formula, space group, theory, result
SrHgNpBr6, P312, r²SCAN+rVV10, ΔE_f -1.62 eV/atom
monoclinic C₆H₄BCl₃N₂Te, #12, r²SCAN+D3(BJ)+SOC, mean atomic volume 14.7 Å³/atom